First-principles data

| Formula | Symmetry | Functional | Remark | Result |
|---|---|---|---|---|
| rhombohedral Ca2ZrSnO6 | R3 | DFT-r2SCAN | signs depend on the cell's orientation | Pockels tensor component r33 3.38 pm/V; Pockels tensor component r22 -0.53 pm/V; Pockels tensor component r11 0.17 pm/V; Pockels tensor component r13 0.11 pm/V; Pockels tensor component r51 0.11 pm/V; Pockels tensor component r41 0.00 pm/V |
| CaSiTeO6 | P312 | DFT-r2SCAN | signs depend on the cell's orientation | Pockels tensor component r22 1.33 pm/V; Pockels tensor component r41 -0.02 pm/V |
| triclinic ordered Ge0.3125Si0.6875 | P1 | DFT-r2SCAN | signs depend on the cell's orientation | Pockels tensor component r32 0.01 pm/V; Pockels tensor component r62 0.01 pm/V; Pockels tensor component r43 0.01 pm/V; Pockels tensor component r21 0.01 pm/V; Pockels tensor component r23 -0.01 pm/V; Pockels tensor component r63 0.00 pm/V |
| monoclinic Mg3Al14O24 | Cm | DFT-r2SCAN | signs depend on the cell's orientation | Pockels tensor component r62 0.04 pm/V; Pockels tensor component r23 -0.03 pm/V; Pockels tensor component r21 0.02 pm/V; Pockels tensor component r51 0.00 pm/V |